| compound | symmetry | theory | resistivity at 300 K of a square wire 8 nm wide [μΩ cm] |
|---|---|---|---|
| GeHScV | I4/mmm | PBEsol | 34.6 |